Calculated properties

Compound & Space group & Method & Absorption cross section per unit volume of a small sphere in water from 400 to 700 nm [μm²/μm³] & Absorption cross section per unit volume of a small sphere in water from 700 to 1350 nm [μm²/μm³] \\
\hline
KTl2RuBr8 & P2/m & r2SCAN+rVV10 & 9.3 & 10 \\
Pd$_{3}$Cu$_{2}$Zn$_{4}$ & C2/m, monoclinic & r2SCAN & 29 & 2.5 \\
LaPtSi$_{3}$ & I4mm, tetragonal & r2SCAN & 11 & 5.1 \\
BaYAuSi3 & Fmmm & r2SCAN & 13 & 5.1 \\
Sc$_{4}$IrAl$_{12}$ & Im-3m, cubic & r2SCAN & 13 & 4.4 \\
In$_{3}$Te & I4/mmm, tetragonal & r2SCAN+rVV10 & 10 & 2.9 \\
Ni2GaP & P21/c & r2SCAN & 15 & 5.5 \\
Rh$_{2}$Al$_{9}$ & P2$_{1}$/c, monoclinic & r2SCAN & 9.1 & 3.6 \\
CrMnPd$_{4}$Ga$_{2}$ & P4/mmm, tetragonal & r2SCAN & 16 & 5.3 \\
Ta$_{6}$Rh$_{5}$Pt & Immm, orthorhombic & r2SCAN & 11 & 6.1 \\
Y2RuGa & P4/mmm & r2SCAN & 15 & 5.8 \\
Sc2Mo2Ge2C & C2/m & r2SCAN & 11 & 4.9 \\
ZrTiZnAl & P4mm & r2SCAN & 16 & 5.6 \\
Ni$_{4}$Au$_{2}$Ge$_{7}$ & C2/m, monoclinic & r2SCAN & 12 & 3.8 \\
ScHf4Zr4 & I4/mmm & r2SCAN & 18 & 5.1 \\
CaY2S3 & P-3m1 & r2SCAN & 46 & 7.8 \\
Li$_{2}$La$_{3}$Pb$_{4}$ & C2/m, monoclinic & r2SCAN & 13 & 4.6 \\
MgCu$_{3}$ & I4/mmm, tetragonal & r2SCAN & 28 & 1.0 \\
BaSc$_{2}$Sb$_{2}$ & I4/mmm, tetragonal & r2SCAN+rVV10 & 13 & 4.9 \\
ThMgSn & I4/mmm, tetragonal & r2SCAN & 13 & 4.9 \\
Sr2InGa3 & Fmmm & r2SCAN & 15 & 5.2 \\
GdMg2 & Fd-3m & r2SCAN & 23 & 5.5 \\
Co$_{2}$Ni & Immm, orthorhombic & r2SCAN & 13 & 3.4 \\
Ca$_{3}$Cu$_{7}$Al$_{2}$ & R-3m, rhombohedral & r2SCAN & 29 & 3.1 \\
Y2CuZn3Al4 & P-4m2 & r2SCAN & 13 & 6.1 \\
YbNi2Zn3 & P6/mmm & r2SCAN & 18 & 5.2 \\
Mg4Ag15Sn & P4/mmm & r2SCAN & 25 & 1.3 \\
Ag$_{2}$PS$_{5}$ & Cm, monoclinic & r2SCAN+rVV10 & 6.2 & 6.6 \\
ZrNbFe$_{4}$ & F-43m, cubic & r2SCAN & 11 & 3.4 \\
CuZn2In & P21/m & r2SCAN & 6.5 & 1.9 \\
LaCoSn$_{2}$Bi & P4/mmm, tetragonal & r2SCAN+rVV10 & 12 & 3.9 \\
Ho$_{2}$Ni$_{2}$Sn & P4/mbm, tetragonal & r2SCAN & 16 & 5.2 \\